Calculated properties

Compound	Symmetry	System	Theory	Energy of a vacancy of O in a face [eV]
Li2NiO3	Fddd	element: O	r2SCAN+U	0.45